DFT results

Within r2SCAN+rVV10, K₂NdP₂S₇ (P2₁/c, no. 14) is found to have a m_h* (∥ b) of 1.0 m_0, an effective mass of holes in a direction inclined at 22° to [101] of 1.8 m_0 and an effective mass of holes in a direction inclined at 23° to [101̄] of 11 m_0.

Ca3Al (Pnma) was studied in r²SCAN, where its mean Ca Bader volume equals 21.5 Å³ and its mean Al Bader volume equals 75.5 Å³.

Within r²SCAN, Ir₃ZnIn₂ (P4/mmm, no. 123) is found to have a real dielectric function ε_1(633 nm) of 0.33 and an imaginary part of the dielectric function at 633 nm of 19.

Within HSE, CuHg(SeO₃)₂ (P2₁/c, no. 14) is found to have a theoretical smallest direct gap of 3.86 eV and a theoretical energy gap including spin-orbit interaction of 3.85 eV.

La₂Au₆Al (P3̄m1, no. 164) was studied in r²SCAN, where its elastic stiffness coefficient c44 equals 29.22 GPa, its Poisson's ratio ν_H in the Hill approximation equals 0.390, its longitudinal wave speed c_L in a polycrystal equals 3.195 km s⁻¹, its transverse acoustic velocity v_T in polycrystalline form equals 1.357 km s⁻¹ and its θ_D from the mean sound velocity equals 163.8 K.

Ti₂TaV₃C₄ (P3̄m1, no. 164) was studied in AM05, where its density of states within about 0.2 eV of the Fermi energy equals 0.574 states/eV per atom, its DOS spin polarization near E_F equals 9.55 % and its largest local magnetic moment (spin contribution) equals 0.652 μB.

Within PET-OMAD-S (machine-learned potential), B2 PdCu (Pm-3m) (-1% biaxial strain in the (111) plane) is found to have a frequency of the lowest Γ-point optical mode (negative values denote imaginary frequencies) of 215.4 cm-1.

The lithium interstitial (Liᵢ) in WO(P₂O₇) (C2/m, no. 12) was studied in r2SCAN+rVV10 with HSE06 band edges (remark: further charges may be stable), where its emission linewidth at 300 K for hole capture by the 0 charge state equals 0.74 eV.

Within r²SCAN, Mg3Pd2Hg3 (P-62m) is found to have an unscreened Drude plasma frequency ħω_p of 5.85 eV, a lowest plasmon energy of 7.24 eV, a plasmonic quality factor −ε_1/ε_2 at 633 nm of 1.5, a solar absorptance α_s (opaque) of 21 %, a VLT (10 nm film) of 26 % and an energy width ΔE of the hyperbolic window of 0.00 eV.

Within rev-vdW-DF2, As₂Sb₂SeSTe₄ (P2/m, no. 10) (remark: doubtful: it includes the strain energy of another functional's geometry) is found to have an enthalpy of formation of -0.1 eV/atom.

YbCO3 (Pmmn) was studied in r2SCAN shifted to the HSE06 gap, where its E_onset (direct absorption, α = 1/μm) equals 3.35 eV, its theoretical energy difference ΔE (absorption onset minus band gap) equals 0.05 eV, its E_onset (direct absorption, α = 10/μm) equals 3.49 eV, its direct absorption coefficient at 589 nm equals 0.00 per μm and its ideal solar cell efficiency for a 0.5 μm thick absorber with direct absorption only equals 2.0 %.

Within r²SCAN, Cr₃C₂ (R3̄c, no. 167) is found to have a N_3d(E_F) of Cr in states/(eV·Cr atom) of 0.87 and a N_2p(E_F) of C in states/(eV·C atom) of 0.084.

Within r²SCAN, TaPd₉Sn₂ (P4/mmm, no. 123) is found to have an absorption cross section per unit volume of a small sphere in water from 400 to 700 nm of 12 μm²/μm³ and an absorption cross section per unit volume of a small sphere in water from 700 to 1350 nm of 2.6 μm²/μm³.

AsHSe₂ (P1̄, no. 2) was studied in r2SCAN+rVV10, where its hull distance equals 41 meV per atom, its E_coh equals 2.75 eV/atom and its D_calc equals 4.38 g/cm3.

Within r2SCAN+rVV10, TlHf2GeTe2 (P63/mmc) is found to have an enthalpy of formation of -0.7 eV/atom.

Within r2SCAN+U shifted to the HSE06 gap, Fe₂Ti₂O₇ (C2/m, no. 12) is found to have a n(589 nm) at 25° from c of 2.16, a b-axis refractive index at 589 nm of 2.20 and a refractive index at 589 nm in a direction 14° from the a axis of 2.27.